We ran HSE06 on C4H14O6P2Sn in #14 and found that its calculated band-gap energy is 7.1 eV.
When LiAg2AlF6 in #225 is calculated with r2SCAN, the V/N is 11 Å3/atom.
We ran r2SCAN on AgInS2 in #33 and found that its average static dielectric constant is 9.5, its average polar phonon energy is 34 meV and its mean phonon frequency is 21 meV.
We ran r2SCAN on MgPd16Si15 in #8 and found that its formation energy is -0.5 eV per atom.
We ran r2SCAN on Au2InGa3 in #115 and found that its product of resistivity and electron mean free path along the least favourable axis is 11.5 ×10⁻¹⁶ Ω m².
We ran r2SCAN on Sr3TeO4Br2 in #38 and found that its 5s orbital population per Te atom (occupied states) is 1.4, its occupied Te 5s band centre relative to the VBM is -8.10 eV, its 5p orbital population per Te atom (occupied states) is 2.0, its occupied Te 5p band centre relative to the VBM is -3.80 eV, its 4p orbital population per Br atom (occupied states) is 5.7 and its occupied Br 4p band centre relative to the VBM is -2.10 eV.
When YPt4Al in #139 is calculated with r2SCAN, the V/N is 16 Å3/atom.
We ran PBEsol on In2CN2O2 in #194 and found that its isotropic shear modulus μ (Hill approximation) is 19.41 GPa, its modulus of elasticity (Hill average) is 55.68 GPa, its elastic modulus C11 is 167.4 GPa, its elastic modulus C12 is 133.6 GPa and its elastic modulus C13 is 112.2 GPa.
We ran vdW-DF3-opt2 on Li3SbO4 in P-43n and found that its electron effective mass is 0.51 m_e.
We ran r2SCAN on YHfTiIr2 in #119 and found that its average QTAIM charge of Y is 1.77 e, its average QTAIM charge of Hf is 1.44 e, its average QTAIM charge of Ti is 1.35 e and its average QTAIM charge of Ir is -2.28 e.
We ran r2SCAN+U on Cr3V(PO4)6 in #1 and found that its electron effective mass is 7.60 m_e.
When Sr8BaLaZn2 in #139 is calculated with r2SCAN, the crystallographic density Dx is 3.360 g/cm^3, the mean nearest-neighbor separation is 3.703 Å, the cell length a is 5.675 Å, the c lattice constant is 34.00 Å, the average distance between La and its 12 nearest neighbours is 4.207 Å and the average distance between Ba and its 12 nearest neighbours is 4.207 Å.
We ran r2SCAN+rVV10 shifted to the HSE06 gap on Ca2LaAgSe4 in P2/m and found that its refractive index for 589 nm light polarised at an angle of 38° to the a-axis is 2.63, its refractive index along the b axis at 589 nm is 2.66 and its refractive index at 589 nm at 19° to the c axis is 2.69.
When Zn4S3Se in Pmn21 is calculated with r2SCAN, the minimum optical phonon frequency ω_min at the Γ point (imaginary modes negative) is 63.29 cm⁻¹.
When Pb2Cd6Se4TeS3 in #42 is calculated with r2SCAN, the formation energy is -0.6 eV per atom.
We ran r2SCAN+U on Ba4NiOs2O12 in #166 and found that its density of states at the Fermi level is 0.27 per eV per atom.
We ran r2SCAN+rVV10 on Cs2Li2SnBr6 in C2/m and found that its unsigned quadrupole coupling constant (QCC) of Li is 0.226 MHz, its frequency of the uppermost Li NQR line is 0.113 MHz, its tin electric field gradient (Vzz) is 3.09 ×10²¹ V/m² and its tin electric field gradient (EFG) asymmetry parameter is 0.60.
When V2CrRh in #123 is calculated with r2SCAN + spin-orbit coupling, the orbital magnetic moment of vanadium with spins along c is -0.016 Bohr magnetons, the orbital magnetic moment of rhodium with spins along c is -0.013 Bohr magnetons, the V orbital magnetic moment (spin quantization axis along a) is -0.017 Bohr magnetons and the Rh orbital magnetic moment (spin quantization axis along a) is -0.016 Bohr magnetons.
When Cu5Al3 in #65 is calculated with r2SCAN, the free-carrier plasma energy without interband screening is 7.37 eV, the lowest of the three principal unscreened plasma energies is 6.68 eV, the energy of the lowest plasmon mode is 16.23 eV, the solar absorptance at zero transmittance is 32 %, the visible transmittance T_vis at a film thickness of 10 nm is 17 % and the spectral width of the hyperbolic regime is 0.00 eV.
We ran r2SCAN+U on Cs2PuTa3O12 in #166 and found that its 5d orbital population per Ta atom (occupied states) is 2.3, its occupied Ta 5d band centre relative to the VBM is -3.47 eV, its 2p orbital population per O atom (occupied states) is 4.8 and its occupied O 2p band centre relative to the VBM is -2.24 eV.
When Pd4S (100) (P-421c) on a ZnO (11-20) (P63mc) substrate is calculated with r2SCAN+rVV10, the shortest interatomic distance across the interface is 2.18 Å and the dipole potential step across the interface is -0.18 eV.
We ran r2SCAN on FeGa2Al in #65 and found that its calculated minimum direct band gap is 0.83 eV.
We ran r2SCAN on Ti6VBi2 in #189 and found that its PDOS(EF) of titanium 3d orbitals per eV per atom of Ti is 1.00, its PDOS(EF) of vanadium 3d orbitals per eV per atom of V is 0.66, its PDOS(EF) of bismuth 6s orbitals per eV per atom of Bi is 0.006 and its PDOS(EF) of bismuth 6p orbitals per eV per atom of Bi is 0.12.
When ZrWMo14 in #65 is calculated with r2SCAN, the electronic density of states N(EF) with SO coupling is 0.48 per eV per atom.
We ran r2SCAN+rVV10 on CdI2 on CdPSe3 and found that its binding energy per unit area is 10.6 meV/Å², its interlayer distance is 3.71 Å and its interlayer dipole step is -0.0332 eV.
We ran r2SCAN with HSE06 band edges on the point defect F_O in Sr2MgWO6 in #87 (Wyckoff position 8h (0.22, 0.29, 0)) (remark: further charges may be stable) and found that its no. of unpaired e⁻ (charge +1) is 0.00 and its no. of unpaired e⁻ (charge 0) is 1.
When ferroelectric LiTaO3 in R3c is calculated with r2SCAN, the second-order elastic constant C11 is 241 GPa, the second-order elastic constant C12 is 53.7 GPa, the second-order elastic constant C13 is 85.1 GPa, the second-order elastic constant C33 is 285 GPa, the second-order elastic constant C44 is 95.5 GPa and the second-order elastic constant C14 is -7.4 GPa. Experiment gives it a C11 of 233 GPa (trigonal, single crystal), a C12 of 47 GPa (single crystal, 298 K), a C13 of 79 GPa, a C33 of 276 GPa (298 K) and a C44 of 94 GPa (single crystal, 298 K).
We ran r2SCAN+rVV10 with HSE06 band edges on S on Se's site in Si2SeS3 in Cm (in the growth that favours it most) and found that its defect formation energy at the valence band maximum (q = 0) is -0.03 eV.
When the point defect H_i in ZrS3 in #11 (at the allowed chemical potentials that minimize its formation energy) is calculated with r2SCAN+rVV10 with HSE06 band edges, the defect formation energy at the valence band maximum (q = +1) is 0.32 eV, the defect formation energy at the valence band maximum (q = 0) is 1.99 eV and the defect formation energy at the valence band maximum (q = -1) is 2.54 eV.
When SrAl2As2 in #166 (absolute temperature 600 K) is calculated with r2SCAN+rVV10, the lattice thermal conductivity along the a axis within a single 100 nm grain is 4.7 W/m-K, the grain-interior phonon thermal conductivity parallel to b at 100 nm grain size is 4.7 W/m-K and the intragrain lattice thermal conductivity along c for a grain size of 100 nm is 3.5 W/m-K.
When C2H9NO6P2 in #2 is calculated with r2SCAN+rVV10, the pressure derivative of the band gap is 122 meV/GPa, the calculated ∂Eg/∂(ln V) is -3.18 eV, the calculated volume deformation potential of the minimum direct band gap is -2.92 eV and the incompressibility K is 26.0 GPa.
When a randomly mixed alloy of Ge0.929Zr0.071O2 in #136 is calculated with HSE06, the calculated band gap with SOC is 3.75 eV and the calculated bowing parameter b of the energy gap is 1.47 eV.